DFT results

Crystal & Functional & Ideal work of separation [J m-2] & Smallest cross-interface atomic separation [Å] & Interface dipole potential step ΔV [eV] \\
\hline
Sr2GeSe4(100) [Ama2]/MoO3(100) [Pnma] junction & r2SCAN+rVV10 & 0.39 & 2.58 & -1.66 \\